compound; space group; functional; result
CuMn(BO3)2; P-1; r²SCAN; "cell volume V 86.70 Å³; number of atoms in the cell 10"
Ta2PdS6; C2/m; PBE+D3(BJ); "volume of the conventional unit cell 335.9 Å³; number of atoms in the cell 18"
Al6N5P; P-6m2, hexagonal; PBE+D3(BJ); "unit cell volume 197.4 Å³; number of atoms in the cell 12"
HfZrGe2O8; I-4; DFT-LDA; "volume of the conventional unit cell 242.0 Å³; number of atoms in the cell 24"